r²SCAN predicts that rhombohedral YMn3O5 (space group R3m, #160) has a ΔEf of -2.51 eV per atom.
r²SCAN predicts that cubic Sc3AgN (space group Pm-3m, #221) has a ΔEf of -1.00 eV per atom.